When Mg on Nd's site in NdBi2O4I (space group P4/mmm) is calculated with DFT-HSE06 (remark: 4f levels left out), the (1+/1-) CTL above the VBM is 0.33 eV and the (1+/1-) CTL below the CBM is 1.72 eV. We ran DFT-HSE06 on Ga2AmSe4 (space group Cccm) and found that its theoretical band gap is 1.22 eV. When the neutral N vacancy (VN) in LaZrN2 (space group R-3m) (N-rich) is calculated with DFT-r2SCAN, the formation energy E_f is 3.78 eV. When GaS (space group P-6m2) (at 600 K) is calculated with r2SCAN+rVV10, the median speed of heat-carrying phonons along the highest-κ direction is 2.2 km s⁻¹ and the median relaxation time of heat-carrying phonons along the highest-κ direction is 20 ps. When Ag2MgF8 (space group P2_1/c) (for T = 300 K) is calculated with DFT-r2SCAN, the phonon frequency below which 50% of the heat is carried is 44 1/cm and the phonon frequency below which 90% of the heat is carried is 157 1/cm. When Tl2BiAuCl6 (space group P1) is calculated with r2SCAN+rVV10, the minimum gold–chlorine bond distance d_min is 2.30 Å, the minimum bismuth–chlorine bond distance d_min is 2.58 Å and the minimum thallium–chlorine bond distance d_min is 3.09 Å. When Ru2Be3 (space group P4/mbm) is calculated with DFT-r2SCAN, the Vzz(Ru) is -5.77 ×10²¹ V/m², the EFG asymmetry parameter η at the Ru site is 0.67, the Ru quadrupolar coupling constant CQ (absolute value) is 64.2 MHz and the max. NQR freq. (Ru) is 17.9 MHz. When C8H17N5O5Zn (space group C2) is calculated with r2SCAN+rVV10, the Vzz(Zn) is 2.91 ×10²¹ V/m², the EFG asymmetry parameter η at the Zn site is 0.95, the Zn quadrupolar coupling constant CQ (absolute value) is 8.58 MHz and the max. NQR freq. (Zn) is 2.29 MHz. When In2Au2Sn (space group P-3m1) is calculated with DFT-r2SCAN, the theoretical band gap is 0.00 eV. When Mg8NiCu2 (space group C2/m) is calculated with DFT-r2SCAN, the number of 3d electrons per nickel atom in filled states is 9.2, the occupied Ni 3d band centre relative to EF is -1.48 eV, the number of 3d electrons per copper atom in filled states is 9.9 and the occupied Cu 3d band centre relative to EF is -3.22 eV. We ran PET-OMat-S (machine-learned potential) on SrPd2In (space group P6_3/mmc) (uniaxial strain ∥ [11-20]: -0.5%) (remark: without LO-TO splitting) and found that its ω_max(Γ) is 173 1/cm. We ran r2SCAN with HSE06 band edges on As-site O (OAs) in IrAs3 (iridium triarsenide) (space group Im-3) and found that its number of unpaired electrons per defect of charge 0 is 1 and its number of unpaired electrons per defect of charge -1 is 0.00.